Computed values

DFT (r2SCAN) gives AuPdCa2As2 (space group #187) an interband ε2 (0.5 eV) of 0.69, an interband ε2 (0.75 eV) of 15, an interband ε2 (1 eV) of 13, an interband ε2 (1.25 eV) of 9.0, an interband ε2 (1.5 eV) of 7.1 and an interband ε2 (2 eV) of 11. hybrid DFT (HSE06) predicts that the (11-20) surface of Zn2ScSbO6 (space group R3) (ending in O over O and O, from the bulk band edges) has a surface electron affinity of 3.80 eV. r²SCAN+U+rVV10 predicts that Mn3Pb2O8 (space group #12) has a net magnetic moment of 0.69 μB per atom. r²SCAN+rVV10 predicts that the single-layer WSSe (S side down)/PdTe2 interface has a unrelaxed work of separation of 0.283 J/m², a spacing of 3.44 Å, a work function of the contact of 4.80 eV and a change of vacuum level on adding the sheet of -0.683 eV.